Calculated properties

Mg2O4Pd [Imma] was studied in DFT (r2SCAN), where its volume of the conventional unit cell (28 atoms) equals 305.2 Å³.
ideal β-cristobalite germania was studied in PET-MAD-S 1.6 (machine-learned potential), where its volume of the conventional unit cell (Z = 8) equals 494.8 Å³.
Within MACE-MPA-0 (machine-learned potential), Au2Cu2InSn3 [P3m1] is found to have a volume of the conventional unit cell of 171.4 Å³ and a number of formula units Z of 1.
As2Hg [Pna21] was studied in HISS, where its volume of the conventional unit cell equals 321.6 Å³ and its number of atoms in the cell equals 12.